Simulation summary

We ran r²SCAN on Ca2LaIr2 (space group No. 71) and found that its plasma frequency ωp is 3.58 eV, its Fermi velocity vF (rms) is 5.03 ×10⁵ m/s, its resistivity–mean free path product (ρλ) is 21.2 ×10⁻¹⁶ Ω m², its lowest free-carrier plasma energy is 2.69 eV, its largest principal plasma frequency is 4.62 eV and its figure of merit ρλ along the optimal transport axis is 14.5 ×10⁻¹⁶ Ω m².

We ran r²SCAN on Y5Ru3 (space group I4/mcm) and found that its plasma frequency ωp is 2.19 eV, its Fermi velocity vF (rms) is 2.28 ×10⁵ m/s, its resistivity–mean free path product (ρλ) is 25.5 ×10⁻¹⁶ Ω m², its lowest free-carrier plasma energy is 1.88 eV, its largest principal plasma frequency is 2.33 eV and its figure of merit ρλ along the optimal transport axis is 23.4 ×10⁻¹⁶ Ω m².

We ran GGA-PBEsol on CaPdP (space group P63/mmc) (+2% biaxial strain in the (10-10) plane) and found that its V/N is 19.9 A^3/atom.

When SrCa2GaN (space group No. 123) is calculated with r2SCAN+rVV10, the plasma frequency ωp is 2.34 eV, the Fermi velocity vF (rms) is 3.48 ×10⁵ m/s, the resistivity–mean free path product (ρλ) is 32.9 ×10⁻¹⁶ Ω m², the lowest free-carrier plasma energy is 2.32 eV, the largest principal plasma frequency is 2.39 eV and the figure of merit ρλ along the optimal transport axis is 32.9 ×10⁻¹⁶ Ω m².

When Cr at the W position (Cr_W) in W2B (tungsten hemiboride) (space group No. 140) (substitution level 1/16) is calculated with GGA-PBEsol, the DOS near EF (about ±0.4 eV) is 0.572 states/eV per atom.

When BaSr2Fe2O6 (space group No. 139) (T = 300 K) is calculated with r2SCAN+U, the lattice thermal conductivity κL in the a direction is 4.5 W/mK, the phonon thermal conductivity along b is 4.5 W/mK and the κL along c is 3.9 W/mK.

We ran HSE on LaGd2Al3Te6 (space group No. 1) (remark: doubtful: it includes the strain energy of another functional's geometry) and found that its mixing energy relative to LaAlTe2 and GdAlTe2 in the Pm structure is 2.972 meV atom⁻¹.

We ran r²SCAN on Rh6Ga5Si (space group No. 71) and found that its PDOS(EF) of rhodium 4d orbitals per eV per atom of Rh is 0.39, its PDOS(EF) of gallium 4s orbitals per eV per atom of Ga is 0.068, its PDOS(EF) of gallium 4p orbitals per eV per atom of Ga is 0.15 and its PDOS(EF) of silicon 3p orbitals per eV per atom of Si is 0.15.

We ran WC on Nb substituting for Zr in HfZrAg2 (space group P4mm) (25% Nb) and found that its DOS near EF (about ±0.4 eV) is 0.551 states/eV per atom.

We ran r2SCAN+D3(BJ) on the (010) surface of GaAlAsSb (space group Cm) (5.3 Å film) and found that its vacuum work function is 4.34 eV.

When Zn8Te7S (space group No. 216) is calculated with r2SCAN+rVV10, the shear elastic modulus is 26 GPa and the E-modulus is 67 GPa.

We ran r²SCAN on MgBeGeO4 (space group No. 82) and found that its principal EFG component Vzz at the O site is 9.07 ×10²¹ V/m², its electric field gradient asymmetry η at the oxygen nucleus is 0.48, its size of the O NMR quadrupolar coupling CQ is 5.61 MHz and its O NQR frequency ν_NQR (highest line) is 1.62 MHz.

When FeIr4CuGa2 (space group P4/mmm) is calculated with r²SCAN, the absolute local spin moment on Fe including SOC is 3.38 μ_B, the absolute local spin moment on Ir including SOC is 0.26 μ_B and the total spin mag. moment incl. SO coupling is 4.39 μB per formula unit.

When Sr3Rh2Bi4 (space group C2/m) is calculated with r2SCAN+rVV10, the average interband contribution to Im(ε) in the 800–2500 nm range is 28.

When the H-H pair (H_i–H_i) in HfSiO4 (hafnium(IV) silicate) (space group No. 141) is calculated with r²SCAN, the metastable ε(+2/+1) − Ev is 4.56 eV, the metastable ε(+1/0) − Ev is 1.31 eV, the metastable acceptor ionization energy (0/-1) is 5.91 eV and the metastable ε(-1/-2) − Ev is 3.35 eV.

We ran r²SCAN on K3CS3Cl (space group No. 167) and found that its V/N is 27.6 A^3/atom.